[GGA-PBEsol] TiNi5Pt5ZnAl8 [I-4m2, tetragonal]: ΔH_f = -0.8 eV atom⁻¹